Cd2TeSe (space group P-4m2); r2SCAN; temperature derivative of the conduction band minimum energy at 300 K without thermal expansion -0.11 meV/K; CBM ZPR (fixed lattice) -14 meV; CB edge energy shift ΔEc at 300 K excluding lattice expansion -42 meV
Al₅Sr (space group F4̄3m); PBEsol; volume 20.6 Å^3/atom
Hf2CN (space group R-3m); r2SCAN; density of states at the Fermi energy including spin-orbit interaction 0.22 per eV per atom; cohesive energy including spin-orbit coupling 7.67 eV atom⁻¹
NaRh3O6 (space group Pmm2); r2SCAN (remark: the magnetic order is undecided); largest local moment 0.21 μ_B; magnetization 0.00 T; spin polarization ratio at the Fermi energy (absolute value) 0.00 %; FM stabilisation energy against the most favourable competing order 0.0 meV per magnetic atom
Er₂Na₃O₆Tm (space group C2/m); r2SCAN; hole eff. mass (b direction) 2.2 mₑ; mh* (∥ a) 2.2 mₑ; hole effective mass perpendicular to the ab plane 4.3 mₑ
P63/mmc Ru(10-10) on Pm-3m LaPd3(100); r2SCAN+rVV10; work of separation (WoS) 3.84 J m⁻²; minimum atom–atom distance between film and substrate 2.48 angstrom; work function of Ru minus that of LaPd₃ -0.0913 eV
glassy IZO (Zn:In = 79:21); r2SCAN+rVV10 (remark: a learned potential made the glass); mass density 5.93 g/cm3
Au₁₁GeSr (space group C2/m); r2SCAN; density of states at the Fermi energy including spin-orbit interaction 0.29 per eV per atom
Be5CN2 (space group I-4m2); r2SCAN; volume 6.8 Å^3/atom
CoFeGaHf (space group F4̄3m); HSE06; computed E_gap 0.00 eV
BiMgO₆Rh₂ (space group R3), neutral Rh-on-Bi antisite defect (Rh_Bi), 40-atom supercell, referenced to the pure elements; SevenNet-0 (machine-learned potential); energy of formation 1.15 eV
InPtTh (space group P6̄2m), (112̄1) slab, top layer 2 Pt, then 2 Th and, on the other side, top layer PtIn, then Th; r2SCAN; mean specific surface energy 1.23 J m⁻²; half the trace of the mean surface stress tensor (tensile positive) 1.9 N/m
MgSnSr₂ (space group Fm3̄m); r2SCAN; wavelength of the reflectance dip 690 nm; reflectance at the dip 50 %
LaLuO3 (space group R-3c); r2SCAN shifted to the HSE06 gap; refractive index n (λ → ∞) 2.01; optical permittivity ε_opt 4.05; RI at 589 nm 2.05; optical birefringence (λ → ∞) 0.100; birefringence at 589 nm 0.106; Abbe no. 42
Ba₂CrO₆Sn (space group I4/mmm); r2SCAN+U; formation energy from the elements -2.53 eV atom⁻¹
Sr3WS6 (space group C2/m); HSE06; conduction-band effective mass 0.48 mₑ